Simulation summary

cesium cadmium hydride CsCdH (space group Cmcm) / r2SCAN+rVV10 / nearest neighbours (Cd–H): 1.94 Å / nearest neighbours (Cs–H): 3.22 Å